Simulation summary

1. Ba2F2S3Sn in Pnma, #62, negative charge carriers (e⁻): HSE06 + SOC Seebeck coefficient at 600 K (doping 1e+18 per cm³) -593 μV/K, Seebeck coefficient at 600 K (doping 1e+19 per cm³) -396 μV/K, Seebeck coefficient at 600 K (doping 1e+20 per cm³) -207 μV/K, Seebeck coefficient at 600 K (doping 1e+21 per cm³) -51 μV/K
2. orthorhombic kappa-Ga2O3, hole carriers: HSE06 + SOC (remark: The holes are so heavy that they may hop rather than move in bands, which the calculation assumes) Seebeck coefficient at 600 K (doping 1e+18 per cm³) 806 μV/K, Seebeck coefficient at 600 K (doping 1e+19 per cm³) 608 μV/K, Seebeck coefficient at 600 K (doping 1e+20 per cm³) 410 μV/K, Seebeck coefficient at 600 K (doping 1e+21 per cm³) 213 μV/K
3. irarsite (IrAsS) in P213, electrons: r2SCAN + SOC Seebeck coefficient at 600 K (doping 1e+18 per cm³) -573 μV/K, Seebeck coefficient at 600 K (doping 1e+19 per cm³) -378 μV/K, Seebeck coefficient at 600 K (doping 1e+20 per cm³) -212 μV/K, Seebeck coefficient at 600 K (doping 1e+21 per cm³) -154 μV/K
4. LaScTeO6 in P-31c, holes: r2SCAN + SOC Seebeck coefficient at 600 K (doping 1e+18 per cm³) 800 μV/K, Seebeck coefficient at 600 K (doping 1e+19 per cm³) 602 μV/K, Seebeck coefficient at 600 K (doping 1e+20 per cm³) 404 μV/K, Seebeck coefficient at 600 K (doping 1e+21 per cm³) 212 μV/K